[BEEF-vdW] Co4PtNi5 [C2/m]: magnetic moment = 1.0 μB/atom
[r²SCAN+rVV10] H4O12PbS3 [P-1, #2]: average QTAIM atomic volume of Pb = 20.2 Å^3, average QTAIM atomic volume of H = 1.3 Å^3, average QTAIM atomic volume of S = 3.6 Å^3, average QTAIM atomic volume of O = 16.5 Å^3
[r2SCAN] Ag2Cr3Hf4O24Si3 [P1, #1]: crystallographic density Dx = 4.63 g/cm3, cohesive energy = 6.03 eV atom⁻¹
[MACE-MPA-0+D3(BJ) (machine-learned potential)] O3Sn2Zn [Pmmn, #59], atomically thin sheet, 1 layer: cleavage energy = 0.3 J/m^2
[r2SCAN] AgPt2Sr2 [C2/c, #15]: E_form = -0.7 eV atom⁻¹
[PBEsol] ordered Mg0.5Zn0.5O [P3m1, #156], 4 + 4 superlattice: average volume per atom = 12 Å³/atom
[r²SCAN+rVV10] amorphous zirconium lanthanum oxynitride (La/(Zr+La) = 0.47, N/(N+O) = 0.3) (remark: a learned potential made the glass): dens. = 5.807 g/cm3, E-modulus = 97.863 GPa, avg. CN of cations = 6.017, mean bond length ⟨d⟩ = 2.315 Å, ΔEf = -3.040 eV atom⁻¹
[HSE06] baddeleyite (zirconia), strontium–niobium complex (SrZr–NbZr) (remark: shallow levels aren't counted): minimum stable charge = -3 e
[r2SCAN] Sr2ZnZrS5 [Cmc21], at 300 K: median group velocity vg of the heat carriers in the direction of maximum thermal conductivity = 1.7 km s⁻¹, median relaxation time of heat-carrying phonons along the highest-κ direction = 3.1 ps
[r2SCAN] Ba3Al2N4 [C2/c], at 300 K: median mean free path of heat carriers = 4.1 nm, thermal-conductivity-weighted median phonon group velocity = 2.0 km s⁻¹, median heat-carrier lifetime = 3.7 ps
[r2SCAN] Cu6NiPd2 [C2/m, #12] (remark: metallic, and in good metals electrons carry most of the heat): B/G ratio = 2.94, longitudinal sound velocity = 5.01 km s⁻¹, transverse acoustic velocity = 2.42 km s⁻¹, mean sound velocity vm = 2.73 km s⁻¹, Debye temperature TD = 353 K, κL,min = 1.0 W/(m·K)
[r2SCAN] AsCoHf [Pnma, #62]: rms atomic displacement of hafnium per Cartesian direction at 0 K = 0.029 Å, rms atomic displacement of cobalt per Cartesian direction at 0 K = 0.040 Å, rms atomic displacement of arsenic per Cartesian direction at 0 K = 0.035 Å
[HSE06] Ag2BiSbF8 [I4/mmm] (remark: doubtful: the cell and its end members may not have kept one structure): energy of mixing ΔE_mix (reference states: AgBiF4 and AgSbF4, both in space group P4/mmm) = 0.152 meV per atom
[r²SCAN+rVV10 and r²SCAN] tin disulfide [R-3m, #166]: αe = 1.22, binding energy of the electron polaron = 45 meV, polaron effective mass m*p (electron) = 0.68 m_0, mean energy of the longitudinal polar phonons = 37 meV
[r²SCAN+rVV10] Hg3Te2IBr [C2/m]: bulk modulus B0 = 23 GPa
[r2SCAN] As3Cu4La [P4/mmm, #123]: (ρλ)_max (worst transport axis) = 18.7 ×10⁻¹⁶ Ω m²